r²SCAN gives CoPd2S4 (space group Imma, No. 74) (remark: metallic, and in good metals electrons carry most of the heat) a bulk-to-shear modulus ratio of 3.50, a v_l of 5.40 km/s, a shear-wave speed c_s of 2.46 km/s, a mean sound speed of 2.77 km/s, a Debye characteristic temperature of 322 K and a minimum lattice thermal conductivity κ_min of 0.88 W/mK.
r²SCAN predicts that LaTa2Fe9 (space group R-3m, No. 166) (remark: metallic, and in good metals electrons carry most of the heat) has a bulk-to-shear modulus ratio of 1.82, a v_l of 5.14 km/s, a shear-wave speed c_s of 2.90 km/s, a mean sound speed of 3.22 km/s, a Debye characteristic temperature of 395 K and a minimum lattice thermal conductivity κ_min of 1.0 W/mK.
r²SCAN predicts that Cs2Ca3(SO4)4 (space group P21/c, No. 14) has a bulk-to-shear modulus ratio of 1.55, a v_l of 4.39 km/s, a shear-wave speed c_s of 2.58 km/s, a mean sound speed of 2.86 km/s, a Debye characteristic temperature of 337 K and a minimum lattice thermal conductivity κ_min of 0.83 W/mK.
Experimentally, Fe2O3 (R-3c) has a longitudinal speed of sound of 7.91 km/s (298 K), a transverse speed of sound of 4.163 km/s (hematite, polycrystal, 298 K, ultrasonic interferometry) and a Debye temperature of 660 K (calorimetric, low-temperature limit). r2SCAN+U gives hematite (Fe2O3) a bulk-to-shear modulus ratio of 2.32, a v_l of 8.05 km/s, a shear-wave speed c_s of 4.21 km/s, a mean sound speed of 4.71 km/s, a Debye characteristic temperature of 648 K and a minimum lattice thermal conductivity κ_min of 2.0 W/mK.